Task: estimate the r²SCAN+U result for Rb2CuZnF6 (Pmmm).
Answer: unit cell volume (Z = 1) 137.7 Å³

Q: What does r²SCAN+rVV10 give for AgTaS3 (Cmcm)?
A: The unit cell volume is 367.0 Å³ and the number of atoms in the cell is 20.

Q: What does r²SCAN+rVV10 give for Mo2OBr2Cl4 (P-1)?
A: The volume of the unit cell is 418.5 Å³, the number of formula units Z is 2 and the volume per atom is 23.25 Å³.

Task: estimate the DFT-PBEsol result for Cs2NaLiS2 (P-4m2).
Answer: unit cell volume 164.7 Å³, number of atoms in the cell 6 and volume per atom 27.45 Å³

Q: What does HSE06+D3(BJ) give for SnWS4 (R3m)?
A: The unit cell volume (hexagonal axes, Z = 3) is 340.2 Å³.

Task: estimate the DFT-PBEsol result for BaSr3CaTe5 (Cm).
Answer: volume of the conventional unit cell 723.3 Å³ and number of atoms in the cell 20

Task: estimate the PET-OMAD-S (machine-learned potential) result for ZrAl2 (P6/mmm).
Answer: volume of the unit cell 53.19 Å³ and number of formula units Z 1

Task: estimate the DFT-HSE06 result for CaLaIn4 (Imm2).
Answer: unit cell volume 335.8 Å³ and number of formula units Z 2

Task: estimate the SCAN+rVV10 result for tetradymite-type Sb2SeTe2 (R-3m).
Answer: cell volume (hexagonal axes, Z = 3) 461.2 Å³ and volume per atom 30.74 Å³

Task: estimate the DFT-PBE result for SbTeI (C2/m).
Answer: unit cell volume 477.1 Å³, number of formula units Z 4 and volume per atom 39.76 Å³

Q: What does DFT-r2SCAN give for Ba2MgCl6 (P-62m)?
A: The volume of the conventional unit cell is 230.1 Å³, the number of formula units Z is 1 and the volume per atom is 25.57 Å³.

Task: estimate the DFT-PBEsol result for Hf2VPt (P4/mmm).
Answer: unit-cell volume (4 atoms) 69.07 Å³